First-principles data

RuSeS in Fdd2 / r2SCAN shifted to the HSE06 gap / RI (long-wavelength limit): 3.74 / ε_∞: 14.0 / refractive index at 589 nm: 4.70 / Δn (long-wavelength limit): 0.297 / Δn at 589 nm: 0.808 / threshold energy for direct absorption of 1 per micrometer: 2.06 eV
MgHg2CdS4 in I-42m / strained cells' stresses (r2SCAN+rVV10) / longitudinal elastic constant supplied to AMSET: 82 GPa
rhombohedral B4C in R-3m, B 1s core level, reference: ZrB2, in space group 191 / r2SCAN meta-GGA / E_B referred to the valence-band maximum (VBM): 186.73 eV / XPS chemical shift: -1.17 eV / initial-state core-level shift: -1.89 eV / screening contribution to ΔE_B: 0.71 eV
In2BiSbS6 in Pmn21, +0.75% biaxial strain in the (100) plane / DFT (PBEsol) (remark: without LO-TO splitting) / maximum zone-center phonon frequency (no LO-TO splitting): 308 cm^-1
Ti2Pd2Ni2InAl in P-4m2 / PET-OMat-S (machine-learned potential) / lowest optical phonon frequency at Γ (imaginary shown as negative): 56.97 cm^-1
Mg4Au5Sn in P4/mmm / r2SCAN meta-GGA / colour parameter L*: 94 / CIELAB a*: -1 / color parameter b*: 2 / chroma (C*_ab): 2
Ce4FeBi2 in I4/mmm / r2SCAN+rVV10 / Fe spin moment magnitude (with SOC): 0.24 μ_B / net spin moment with SOC: 3.62 μB per formula unit
Bi2FePd3O8 in P-1 / r2SCAN+U (remark: metallic, and in good metals electrons carry most of the heat) / Pugh's ratio B/G: 1.79 / v_l: 4.65 km/s / transverse sound velocity: 2.63 km/s / mean sound velocity v_m: 2.93 km/s / Debye temperature (Θ_D): 374 K / minimum phonon thermal conductivity: 1.0 W/m·K
Cs3TlMg2Br8 in P-3m1 / r2SCAN+SOC / E_g (r2SCAN+SOC): 4.06 eV
Cs3Ag2PdF9 in P-3m1 / r2SCAN+SOC / spin splitting of the valence band: 0.00 meV / linear-in-k valence-band spin-splitting parameter: 0.00 eV Å / CB spin splitting: 0.00 meV / conduction-band spin-splitting constant α: 0.00 eV Å
Ca4AsNTe in Cmcm / r2SCAN+rVV10 and r2SCAN / average energy of the polar longitudinal-optic modes: 29 meV
C13H14BrNO2S2 in P-1 / HSE06 hybrid DFT / calculated E_gap: 3.01 eV
(101) Ni2Pd5 surface in I4/mmm, outermost layer Pd, subsurface Ni / r2SCAN meta-GGA / on-site magnetic moment μ of the outermost Pd atoms: 0.32 μ_B / on-site magnetic moment μ of the outermost Ni atoms: 1.10 μ_B
Ca3Si2P4 in P2_1/c / HSE06 hybrid DFT / calculated min. direct gap: 1.53 eV / calculated SOC-corrected band gap: 1.53 eV
C5H5BF3NO in P-1 / r2SCAN+rVV10 / energy above the convex hull: 218 meV atom⁻¹ / cohesive energy per atom: 5.11 eV atom⁻¹ / theoretical density: 1.79 g/cm^3
MgCdHgS3 in Imm2 / r2SCAN meta-GGA / conduction-band effective mass: 0.17 m0
Sc2Co in I4/mcm / r2SCAN meta-GGA / highest magnetic moment on any atom: 0.87 μ_B / saturation magnetization: 0.00 T / absolute DOS spin polarization at E_F: 0.00 %
Ca2NiRhGa in Imm2 / r2SCAN meta-GGA / imaginary part of the interband dielectric function at 0.5 eV: 47 / imaginary part of the interband dielectric function at 0.75 eV: 27 / imaginary part of the interband dielectric function at 1 eV: 20 / imaginary part of the interband dielectric function at 1.25 eV: 13 / imaginary part of the interband dielectric function at 1.5 eV: 12 / imaginary part of the interband dielectric function at 2 eV: 13
Li4PbO4 in Cmcm / HSE06 hybrid DFT / calculated E_gap: 3.00 eV
Sc3CBi in Pm-3m / r2SCAN meta-GGA / abs. cross section per particle volume (small sphere in water, 400–700 nm): 16 μm²/μm³ / abs. cross section per particle volume (small sphere in water, 700–1350 nm): 8.5 μm²/μm³
Ti6Sn2P in P-62m / r2SCAN meta-GGA / Ti 3d projected DOS at the Fermi level (states/eV per Ti atom): 0.90 / Sn 5s projected DOS at the Fermi level (states/eV per Sn atom): 0.004 / Sn 5p projected DOS at the Fermi level (states/eV per Sn atom): 0.11 / P 3p projected DOS at the Fermi level (states/eV per P atom): 0.049
Cu2SnTe3 in Cc / r2SCAN+rVV10 / mean net atomic charge of Cu from Bader analysis: 0.20 e / mean net atomic charge of Sn from Bader analysis: 0.73 e / mean net atomic charge of Te from Bader analysis: -0.38 e
MoPt6Cu in P4/mmm / r2SCAN meta-GGA / calculated SOC-corrected band gap: 0.00 eV
BaCu2GaSn in P4/nmm / r2SCAN meta-GGA / ρλ along the worst axis: 62.1 ×10⁻¹⁶ Ω m²
Li7Ge2 in Cmmm, electrons in the conduction band / r2SCAN+SOC (remark: The undoped crystal's own electrons and holes change the coefficient by 10 μV/K or more up to 10²¹ per cm³ at 300 K, up to 10²¹ at 600 K and up to 10²¹ at 900 K, and the second set's often at heavier doping and lower temperature too. Those values hang on the overlap, and on giving electrons and holes the same relaxation time. r2SCAN can close a real gap. HSE06 gives these bands no gap) / Seebeck coefficient S at T = 300 K and doping concentration 1e+18 cm⁻³: -5 μV/K / Seebeck coefficient S at T = 300 K and doping concentration 1e+19 cm⁻³: -5 μV/K / Seebeck coefficient S at T = 300 K and doping concentration 1e+20 cm⁻³: -5 μV/K / Seebeck coefficient S at T = 300 K and doping concentration 1e+21 cm⁻³: -4 μV/K
La6CoGa2 in P-62m / r2SCAN meta-GGA / ρλ along the worst axis: 30.4 ×10⁻¹⁶ Ω m²
CuZn2GaTe4 in I-42m / r2SCAN+rVV10 and r2SCAN / strongest IR peak position: 203 cm^-1 / band strength A of the most intense IR absorption: 332 km/mol / total IR intensity: 959 km/mol / highest LO frequency of the IR-active modes: 216 cm^-1
Sr2ZnIn8 in P4/mmm / r2SCAN meta-GGA / ρλ along the worst axis: 17.1 ×10⁻¹⁶ Ω m²
Sc2HfRh3Ge3 in Amm2 / r2SCAN meta-GGA / imaginary part of the interband dielectric function at 0.5 eV: 24 / imaginary part of the interband dielectric function at 0.75 eV: 19 / imaginary part of the interband dielectric function at 1 eV: 21 / imaginary part of the interband dielectric function at 1.25 eV: 22 / imaginary part of the interband dielectric function at 1.5 eV: 21 / imaginary part of the interband dielectric function at 2 eV: 14
Zr2Pt2Zn in P4/mbm / r2SCAN meta-GGA / DOS at the Fermi level: 0.60 per eV per atom
LaRhGe in P2_1/c / r2SCAN meta-GGA / modulus of elasticity in shear: 24 GPa / Young's modulus: 65 GPa
SrCu2(TeO3)2Cl2 in P2_1 / r2SCAN meta-GGA / modulus of elasticity in shear: 25.7 GPa / Young's modulus: 65.9 GPa / Poisson's ratio (μ): 0.28 / theoretical density: 4.88 g/cm^3 / modulus of hydrostatic compression: 50.6 GPa / universal anisotropy factor A_U: 0.78